Computed values

With DFT (r2SCAN), we obtain for orthorhombic Sr2Ir2In (Immm, No. 71) a DOS(EF) of 0.37 per eV per atom.
Calculations on Sc4ZrNi (P4/mmm) with DFT (r2SCAN) yield a DOS(EF) of 1.15 per eV per atom.
With DFT (r2SCAN), we obtain for Sr2Zn2GeSi (P-6m2) a DOS(EF) of 0.16 per eV per atom.
Calculations on LaMgPt (P21/m) with DFT (r2SCAN) yield a DOS(EF) of 0.68 per eV per atom.
Calculations on tetragonal TaW4Ir5 (P4/mmm, No. 123) with DFT (r2SCAN) yield a DOS(EF) of 0.46 per eV per atom.
With DFT (r2SCAN), we obtain for monoclinic RhPd8Pt2 (C2/m, No. 12) a DOS(EF) of 1.15 per eV per atom.
Calculations on Y2NiSb4 (P-4m2) with r2SCAN+rVV10 yield a DOS(EF) of 0.41 per eV per atom.
With DFT (r2SCAN), we obtain for tetragonal Y2PdN2 (I4/mmm, No. 139) a DOS(EF) of 0.011 per eV per atom.
With DFT (r2SCAN), we obtain for orthorhombic LaPdAl (Pbcm, No. 57) a DOS(EF) of 0.74 per eV per atom.
Calculations on tetragonal Ta4Mo (I4/m, No. 87) with DFT (r2SCAN) yield a DOS(EF) of 1.02 per eV per atom.
With DFT (r2SCAN), we obtain for tetragonal Sc5Ni2Bi (I4/mcm, No. 140) a DOS(EF) of 0.88 per eV per atom.
Calculations on TiCuB (Cmcm) with DFT (r2SCAN) yield a DOS(EF) of 0.33 per eV per atom.
With DFT (r2SCAN), we obtain for tetragonal Ti3Fe4Zn (P4/mmm, No. 123) a DOS(EF) of 0.50 per eV per atom.
Calculations on monoclinic Y4Ni3Pt (Pm, No. 6) with DFT (r2SCAN) yield a DOS(EF) of 0.70 per eV per atom.
Calculations on rhombohedral FeCo6Pt12 (R-3, No. 148) with DFT (r2SCAN) yield a DOS(EF) of 0.79 per eV per atom.
With DFT (r2SCAN), we obtain for orthorhombic Sr2Pd2Zn (Immm, No. 71) a DOS(EF) of 0.46 per eV per atom.
Calculations on tetragonal ordered AcMg0.75Cd0.25 (P4/mmm, No. 123) with DFT (r2SCAN) yield a DOS(EF) of 1.00 per eV per atom.
With DFT (r2SCAN), we obtain for monoclinic YScCr2B8 (P2/m, No. 10) a DOS(EF) of 0.041 per eV per atom.
With r2SCAN+rVV10, we obtain for monoclinic Ag3Bi8S13 (C2/m, No. 12) a DOS(EF) of 0.14 per eV per atom.
With DFT (r2SCAN), we obtain for orthorhombic Ni3Pt2Cu3 (Pmmm, No. 47) a DOS(EF) of 0.74 per eV per atom.
Calculations on orthorhombic Sr2Zn3 (Cmce, No. 64) with DFT (r2SCAN) yield a DOS(EF) of 0.54 per eV per atom.
Calculations on monoclinic TaNb6Mo2 (C2/m, No. 12) with DFT (r2SCAN) yield a DOS(EF) of 1.03 per eV per atom.
With r2SCAN+rVV10, we obtain for tetragonal Ba8Bi5Sb (I-4, No. 82) a DOS(EF) of 1.05 per eV per atom.
Calculations on tetragonal Mg4Zn3Sn (P4/mmm, No. 123) with DFT (r2SCAN) yield a DOS(EF) of 0.34 per eV per atom.